First-principles data

We ran r²SCAN, of the electrons alone, at long wavelengths on claudetite I (arsenic trioxide) and found that its optical anisotropy Δn is 0.122 and its real part of the refractive index is 1.953. In the lab, it shows a size of the birefringence of 0.14 (claudetite, greatest minus least index) and a refractive index of 1.92 (claudetite, at 589 nm, anisotropic crystal).